DFT (PBEsol) predicts that Li2Pt2Ga (space group Immm, no. 71) has a unit-cell volume (Z = 2) of 153.7 Å³.

PET-MAD-S 1.6 (machine-learned potential) gives In2AgZn (space group P4mm, no. 99) a unit cell volume (4 atoms) of 81.94 Å³.

r²SCAN+D4 gives diamond cubic elemental silicon a unit-cell volume of 160.0 Å³ and a number of atoms in the cell of 8.

r²SCAN+rVV10 predicts that C15H19NO2 (space group P-1, no. 2) has a conventional cell volume of 576.5 Å³ and a number of formula units Z of 2.

MACE-MPA-0 (machine-learned potential) gives TiPd2NiSi4 (space group Pm, no. 6) a conventional cell volume of 114.5 Å³ and a number of atoms in the cell of 8.

DFT-LDA predicts that Sn2S3Se (space group Pmn21) has a cell volume V of 270.1 Å³, a number of formula units Z of 2 and a volume per atom of 22.51 Å³.

DFT (PBEsol) predicts that RuPbS4 (space group Cmmm, no. 65) has a cell volume V (Z = 2) of 256.7 Å³.

r²SCAN0 predicts that trimagnesium diborate (space group Pnnm, no. 58) has a unit cell volume (22 atoms) of 200.2 Å³.